Formula, Space group, Theory, Imaginary part of the dielectric constant due to interband transitions at 3 eV, Imaginary part of the dielectric constant due to interband transitions at 5 eV
Lu3Ni6Si2, Im-3m, r2SCAN meta-GGA, 9.2, 6.6